Task: estimate the PET-OMAD-S (machine-learned potential) result for rhombohedral indium aluminum arsenide InAl3As4 (space group No. 160).
Answer: B0 63 GPa

Task: estimate the PBEsol result for LaRh3Al2 (space group P6/mmm).
Answer: atomic volume 17.1 Å3/atom

Q: What does LDA give for ZrCoBi (space group F-43m)?
A: The minimum optical phonon frequency ω_min at the Γ point (imaginary modes negative) is 183.3 1/cm.

Q: What does r2SCAN+U give for orthorhombic zinc iron rhodium oxide ZnFeRhO4 (space group No. 74)?
A: The formation energy is -1.48 eV per atom.

Task: estimate the r2SCAN+rVV10 fit to orders, Monte Carlo result for Li3MnPS (space group P4/nmm) (transition: Néel).
Answer: antiferromagnetic ordering temperature T_N by total-energy mapping 514 K

Q: What does SCAN give for rhombohedral gallium scandium nitride GaSc3N4 (space group No. 166)?
A: The calculated E_gap is 0.88 eV.

Q: What does r2SCAN+rVV10 give for tetragonal intermetallic Ni2BeBi (space group No. 129)?
A: The atomic volume is 14.9 Å3/atom.

Task: estimate the r2SCAN result for orthorhombic intermetallic KBaNiGa (space group No. 63).
Answer: largest atom-resolved magnetic moment 0.06 μ_B, net magnetization 0.03 T and abs(P(EF)) 0.0 %

Task: estimate the PBEsol result for tetragonal magnesium mercury sulfide MgHgS2 (space group No. 115) (-3% uniaxial strain along [001]).
Answer: atomic volume 23.7 Å3/atom

Q: What does HSE06 give for orthorhombic HfZrTe2O8 (space group No. 30)?
A: The calculated E_gap is 4.12 eV.

Task: estimate the r2SCAN result for cubic intermetallic SrPrAl4 (space group No. 216).
Answer: crystal density 4.16 g/cm3, energy relative to the most stable decomposition products 22 meV atom⁻¹ and total DOS at the Fermi energy 0.47 per eV per atom

Task: estimate the PBE+D3(BJ) result for a sheet of In2SeS (space group R3m) (1 layer).
Answer: cleavage energy 0.30 J/m^2

Task: estimate the r2SCAN+U result for orthorhombic VIBr (space group No. 74).
Answer: calculated E_gap 2.78 eV

Q: What does PBE+D3(BJ) give for orthorhombic sodium lithium fluoride NaLi2F3 (space group No. 71)?
A: The harmonic average of the effective mass of holes over crystal directions is 2.322 mₑ.

Q: What does r2SCAN give for rhombohedral iron chromium sulfide FeCrS3 (space group No. 161)?
A: The maximum altermagnetic spin splitting is 0.24 eV, the average altermagnetic spin splitting is 0.041 eV and the energy of the lowest non-altermagnetic order relative to the lowest altermagnetic order is 62.7 meV per magnetic atom.

Task: estimate the r2SCAN result for W2IrPt (space group Pmm2).
Answer: minimum optical phonon frequency ω_min at the Γ point (imaginary modes negative) 103.3 1/cm